Simulation summary

Crystal, Space group, Functional, Remark, Result
RuCo2Ni2, "C2/m, monoclinic", PET-OMat-S (machine-learned potential), -, cell volume V (10 atoms) 114.8 Å³
BaZrP2O8, P-3m1, SevenNet-0+D3(BJ) (machine-learned potential), -, unit-cell volume (Z = 1) 184.1 Å³; volume per atom 15.35 Å³
Zr2Co2Pd, "Immm, orthorhombic", PET-OMat-S (machine-learned potential), -, unit cell volume 160.9 Å³; number of formula units Z 2
TiNbO4, "I-4m2, tetragonal", PET-OMat-S (machine-learned potential), -, volume of the conventional unit cell (Z = 2) 154.3 Å³; volume per atom 12.86 Å³
La8Ag6CuAu, "I4/mmm, tetragonal", r²SCAN, -, volume of the unit cell 870.5 Å³; number of formula units Z 2; volume per atom 27.20 Å³
magnesium telluride (MgTe), "R-3m, rhombohedral", r²SCAN+D4, -, "cell volume V (hexagonal axes, 12 atoms) 401.0 Å³"
Rb3Sc3TiS8, "R-3m, rhombohedral", r²SCAN+rVV10, -, "cell volume V (hexagonal axes, Z = 3) 1109 Å³"
Ba3CePu2O9, "P-3m1, trigonal", r²SCAN, -, unit-cell volume 257.2 Å³; number of formula units Z 1
molybdomenite (lead selenite), -, PET-OMat-S (machine-learned potential), -, unit-cell volume (Z = 2) 168.3 Å³; volume per atom 16.83 Å³
TiCo, "P-6m2, hexagonal", SevenNet-l3i5 (machine-learned potential), doubtful: it relaxed to a cell whose proportions differ from the given one's by over 8%, unit cell volume (Z = 1) 27.20 Å³
CSi2, "P3m1, trigonal", PBE, -, volume of the conventional unit cell (6 atoms) 77.51 Å³
ZrTi3As2, "P4/mmm, tetragonal", r²SCAN, -, conventional cell volume 202.3 Å³; number of formula units Z 2
BaNiO3, P63mc, r²SCAN, doubtful, cell volume V 132.1 Å³; number of formula units Z 2
C8H4Cl2N2, "C2/c, monoclinic", rVV10, -, cell volume 759.2 Å³; number of formula units Z 4
SrMn2F6, "P-31m, trigonal", HSE06, -, unit cell volume (Z = 1) 138.8 Å³
silver telluride (Ag2Te), "I4132, cubic", PBE, -, cell volume V (36 atoms) 4949 Å³